Calculated properties

1. germanium-I: DFT (PBE) volume of the conventional unit cell 191.7 Å³, number of atoms in the cell 8, volume per atom 23.97 Å³
2. NbON in I41md: SCAN volume of the conventional unit cell 157.4 Å³, number of atoms in the cell 12, volume per atom 13.12 Å³
3. trigonal AlCNbP in P3m1: AM05 volume of the conventional unit cell 63.19 Å³, number of formula units Z 1
4. triclinic C10H9ClO3 in P-1: r2SCAN+rVV10 volume of the conventional unit cell (Z = 2) 442.1 Å³, volume per atom 9.610 Å³
5. Ba2PSbS6 in Fm-3m: MACE-MPA-0 (machine-learned potential) volume of the conventional unit cell 966.8 Å³, number of formula units Z 4
6. LuHfZr2N4 in P2/m: DFT (r2SCAN) volume of the conventional unit cell (8 atoms) 97.28 Å³, volume per atom 12.16 Å³
7. rock-salt gallium(III) nitride in Fm-3m: DFT (PBEsol) volume of the conventional unit cell (8 atoms) 75.30 Å³, volume per atom 9.412 Å³
8. tetragonal Cu2O2Sr in I4_1/amd: DFT (PBE) volume of the conventional unit cell 303.9 Å³, number of formula units Z 4